Simulation summary

Calculations on Ti2InN (R3m) with DFT-PBEsol yield a conventional cell volume (hexagonal axes) of 168.2 Å³, a number of formula units Z of 3 and a volume per atom of 14.02 Å³.

Calculations on MgGeZn2SO3 (Pmm2) with DFT-PBEsol yield a conventional cell volume of 132.0 Å³ and a number of formula units Z of 1.

Calculations on Ni2AuSn4 (R-3m) with DFT-PBEsol yield a unit cell volume (hexagonal axes) of 407.9 Å³ and a number of formula units Z of 3.

With r²SCAN+D3(BJ), we obtain for strontium platinum gallium germanide (SrPt2GaGe) (P4/nmm) a unit cell volume of 193.9 Å³ and a number of atoms in the cell of 10.

With SCAN+rVV10, we obtain for GaIn3P2As2 (Cm) a conventional cell volume of 404.1 Å³, a number of formula units Z of 2 and a volume per atom of 25.26 Å³.

With MACE-MPA-0 (machine-learned potential), we obtain for calcium tantalum vanadium oxide (CaTaVO6) (Cm) a conventional cell volume of 242.7 Å³ and a number of formula units Z of 2.

With DFT (LDA), we obtain for Sn (P63/mmc) a conventional cell volume of 263.4 Å³, a number of atoms in the cell of 8 and a volume per atom of 32.93 Å³.

With DFT-r2SCAN, we obtain for Ga3InAs3N (Pm) a cell volume V (Z = 1) of 165.5 Å³.

With DFT-r2SCAN, we obtain for In4P2AsSb (Cm) a cell volume V of 458.5 Å³, a number of formula units Z of 2 and a volume per atom of 28.66 Å³.

With DFT-r2SCAN, we obtain for the Sr-Mg-Ga compound SrMg2Ga (Cmcm) a cell volume V of 423.4 Å³, a number of formula units Z of 4 and a volume per atom of 26.46 Å³.

With DFT-r2SCAN, we obtain for NbCu3Te2Se2 (Cmm2) a cell volume (16 atoms) of 393.8 Å³ and a volume per atom of 24.61 Å³.

Calculations on C15 ZrFe2 (Fd-3m) with DFT-r2SCAN yield a unit cell volume (Z = 8) of 356.6 Å³.

With DFT-PBEsol, we obtain for AuSnSb (P213) a volume of the conventional unit cell of 291.6 Å³, a number of formula units Z of 4 and a volume per atom of 24.30 Å³.

Calculations on SrCu2O3 (Pmmm) with DFT-r2SCAN yield a unit-cell volume of 157.3 Å³ and a number of atoms in the cell of 12.

Calculations on Heusler CrFe2Ga (Fm-3m) with PET-OMat-S (machine-learned potential) yield a volume of the unit cell (16 atoms) of 182.7 Å³ and a volume per atom of 11.42 Å³.

Calculations on chromium cobalt phosphide (CrCoP) (Pnma) with DFT-r2SCAN (remark: doubtful) yield a conventional cell volume (12 atoms) of 138.3 Å³ and a volume per atom of 11.53 Å³.